First-principles data

At the r2SCAN+rVV10 level, NiLiI3 (space group P6_322, no. 182) shows a theoretical density of 5.15 g/cc, a decomposition energy (negative if stable) of 66 meV atom⁻¹ and a cohesive energy Ec of 2.86 eV/atom. At the SevenNet-0 (machine-learned potential) level, B2 RuZr shows a longitudinal acoustic velocity (polycrystalline average) of 4.941 km/s, a polycrystalline shear wave velocity of 1.728 km/s and a Debye temperature ΘD from the average sound velocity of 224.4 K. According to r²SCAN, Sn3CuRu2Nb3 (space group Cc, no. 9) has a theoretical density of 8.59 g/cc, a decomposition energy (negative if stable) of 32 meV atom⁻¹ and a cohesive energy Ec of 5.29 eV/atom. At the r²SCAN level, BiPbKF6 (space group P-6, no. 174) shows a formation enthalpy of -2.71 eV/atom. According to r²SCAN, Ba5Ge3 (space group I4/mcm, no. 140) has a theoretical density of 4.92 g/cc, a decomposition energy (negative if stable) of 24 meV atom⁻¹, a cohesive energy Ec of 3.36 eV/atom and a Fermi-level density of states of 0.32 per eV per atom. At the r2SCAN+U+rVV10 level, RbNaMn2O4 (space group P21) shows a total magnetic moment per atom of 0.00 μB/atom. According to PBEsol, SiO2: α-quartz with 1 Al and 1 H added, and 2 O and 1 Si removed, in charge state +2, structure 1b3ebe has an energy relative to the starting structure of -1.97 eV. At the r²SCAN level, CaLiC2N (space group P1, no. 1) shows an atomic volume of 12.5 Å³/atom. At the LDA level, AlB7N8 (space group Cm, no. 8) (under an applied pressure of 4 GPa) (remark: doubtful) shows an orientationally averaged effective hole mass (harmonic average) of 1.083 m0. At the PBE level, ordered Zr0.5Ti0.5C (space group P4/mmm, no. 123) shows a mean density of states in a window of roughly ±0.4 eV centred on EF of 0.169 states/eV per atom and a ΔE_mix vs. Fm-3m ZrC and Fm-3m TiC of 94.63 meV atom⁻¹. According to PBE, ordered WGe0.2Si1.8 (space group Imm2, no. 44) has a calculated energy band gap of 0.00 eV. According to optB86b-vdW, CsCl-type AlIr (biaxially strained by -1.5% in the (001) plane) has a calculated energy band gap of 0.00 eV.